Computed values

Ni₆Pd₅Pt (Pmm2) / MACE-MPA-0 (machine-learned potential) / cell volume 160.4 Å³ / number of formula units Z 1 / volume per atom 13.37 Å³
Li3BaCuTe3 (Pmm2) / r2SCAN+rVV10 / volume of the conventional unit cell 199.7 Å³ / number of formula units Z 1
GeRhV₆ (Pm3̄) / r²SCAN / unit cell volume 106.6 Å³ / number of formula units Z 1
cubic AlN (F4̄3m) / DFT-LDA / unit cell volume (Z = 4) 81.34 Å³